Calculated properties

- L12 TaCo3 (Pm-3m): PET-OMAD-S (machine-learned potential) cell volume (Z = 1) 46.20 Å³
- Cs2AgCl (Cmcm): GAM cell volume (Z = 4) 776.8 Å³, volume per atom 48.55 Å³
- WMoSe2Te2 (P3m1): PBE+D3(BJ) cell volume 131.7 Å³, number of formula units Z 1
- BaZn(CO3)2 (R-3c): r²SCAN cell volume (hexagonal axes, 60 atoms) 744.0 Å³, volume per atom 12.40 Å³
- L10 PdZn: PBEsol cell volume 27.41 Å³, number of atoms in the cell 2
- SrCaOTe (P63mc): HSE06 cell volume (8 atoms) 225.1 Å³, volume per atom 28.14 Å³
- RhAg8 (I4/mmm): r²SCAN cell volume (Z = 2) 302.7 Å³
- NaAgCaPbCl6 (R3): r2SCAN+rVV10 cell volume (hexagonal axes, Z = 3) 796.8 Å³
- RbAg3HfS4 (P-43m): r2SCAN+rVV10 cell volume (9 atoms) 248.9 Å³, volume per atom 27.66 Å³
- SrAg2In5 (Immm): r²SCAN cell volume 402.4 Å³, number of formula units Z 2
- Ge2W (I4/mmm): PET-OMat-S (machine-learned potential) cell volume (6 atoms) 92.68 Å³, volume per atom 15.45 Å³
- GdOs4Sn6 (I-42m): PBE+U cell volume 480.7 Å³, number of formula units Z 2, volume per atom 21.85 Å³
- FeIr2Sn7 (Fmm2): PBE cell volume 1676 Å³, number of atoms in the cell 80, volume per atom 20.95 Å³
- NaCl-type magnesium selenide: r²SCAN cell volume (8 atoms) 163.1 Å³
- InH3 (indium trihydride) (Pm-3m): SevenNet-l3i5 (machine-learned potential) cell volume (4 atoms) 55.89 Å³
- AgAl3In2Se8 (P-4): PBEsol cell volume 359.0 Å³, number of formula units Z 1